## NaLiZnS2 (Cm), on the lattice of NaLiMnS2
r2SCAN meta-GGA results
shear modulus (Hill average): 24.62 GPa
Young's modulus (Hill average): 60.45 GPa
Poisson's ratio (Hill average): 0.228
longitudinal speed of sound in a polycrystal: 4.994 km/s
transverse speed of sound in a polycrystal: 2.966 km/s
elastic Debye temperature: 367.0 K

## C$_{6}$H$_{6}$N$_{2}$OSe$_{2}$ (P2$_{1}$)
rVV10 results
shear modulus (Hill average): 4.91 GPa
Young's modulus (Hill average): 13.36 GPa
Poisson's ratio (Hill average): 0.360

## La$_{3}$NOS$_{2}$ (C2/m)
DFT (PBEsol) results
shear modulus (Hill average): 35.75 GPa
Young's modulus (Hill average): 91.04 GPa
Poisson's ratio (Hill average): 0.273
longitudinal speed of sound in a polycrystal: 4.590 km/s
transverse speed of sound in a polycrystal: 2.563 km/s

## CuAl$_{2}$Se$_{3}$Br (Cm)
SevenNet-0 (machine-learned potential) results
shear modulus (Hill average): 17.52 GPa
Young's modulus (Hill average): 44.84 GPa
Poisson's ratio (Hill average): 0.279
longitudinal speed of sound in a polycrystal: 3.741 km/s
transverse speed of sound in a polycrystal: 2.070 km/s
elastic Debye temperature: 234.2 K

## InAl$_{3}$P$_{2}$Sb$_{2}$ (Cmm2)
MACE-MPA-0 (machine-learned potential) results
shear modulus (Hill average): 29.72 GPa
Young's modulus (Hill average): 77.39 GPa
Poisson's ratio (Hill average): 0.302
Vickers hardness (empirical estimate): 4.488 GPa
longitudinal speed of sound in a polycrystal: 5.131 km/s
transverse speed of sound in a polycrystal: 2.733 km/s

## ZnTa$_{2}$O$_{6}$ (Imm2)
MACE-MPA-0 (machine-learned potential) results
shear modulus (Hill average): 70.66 GPa
Young's modulus (Hill average): 186.4 GPa
Poisson's ratio (Hill average): 0.319
longitudinal speed of sound in a polycrystal: 5.855 km/s
transverse speed of sound in a polycrystal: 3.021 km/s
elastic Debye temperature: 434.2 K

## Mg$_{3}$RhO$_{6}$ (R$\bar{3}$)
PET-OMat-S (machine-learned potential) results
shear modulus (Hill average): 53.93 GPa
Young's modulus (Hill average): 141.8 GPa
elastic constant C11: 210.1 GPa
elastic constant C12: 92.83 GPa
elastic constant C13: 90.79 GPa
elastic constant C33: 181.3 GPa

## Hf2InN (R3m)
MACE-MPA-0 (machine-learned potential) results
shear modulus (Hill average): 76.90 GPa
Young's modulus (Hill average): 198.0 GPa
elastic constant C11: 243.2 GPa
elastic constant C12: 85.99 GPa
elastic constant C13: 117.9 GPa
elastic constant C33: 276.9 GPa

## TlAlF6 (R-3)
r2SCAN meta-GGA results
shear modulus (Hill average): 29.71 GPa
Young's modulus (Hill average): 69.69 GPa
elastic constant C11: 67.14 GPa
elastic constant C12: -2.87 GPa
elastic constant C13: 31.89 GPa

## TiIrPt$_{2}$ (P4/mmm)
PET-OMat-S (machine-learned potential) results
shear modulus (Hill average): 139.8 GPa
Young's modulus (Hill average): 354.0 GPa
elastic constant C11: 380.4 GPa
elastic constant C12: 184.4 GPa
elastic constant C13: 186.7 GPa
elastic constant C33: 387.3 GPa

## In$_{4}$AlPAs$_{4}$ (Imm2)
r2SCAN meta-GGA results
shear modulus (Hill average): 32.81 GPa
Young's modulus (Hill average): 83.91 GPa
Poisson's ratio (Hill average): 0.279
Vickers hardness (empirical estimate): 4.954 GPa
longitudinal speed of sound in a polycrystal: 4.584 km/s

## Hg$_{3}$S$_{2}$Se (P31m)
Stillinger-Weber (force field) results
shear modulus (Hill average): 22.25 GPa
Young's modulus (Hill average): 59.65 GPa
elastic constant C11: 93.79 GPa
elastic constant C12: 49.04 GPa
elastic constant C13: 44.30 GPa
elastic constant C33: 98.16 GPa